DFT results

We ran r²SCAN on rubidium cyanate in Ima2 and found that its net magnetization is 0.00 Bohr magnetons per atom.
We ran r2SCAN+rVV10 on Cs2MgFe(CN)6 in Fm-3m and found that its net magnetization is 0.00 Bohr magnetons per atom.
We ran r²SCAN on KGe3NbO9 in P-6c2 and found that its net magnetization is 0.00 Bohr magnetons per atom.
When Na₂LiAg₃Bi₂ intermetallic in P6/mmm is calculated with r2SCAN+rVV10, the net magnetization is 0.00 Bohr magnetons per atom.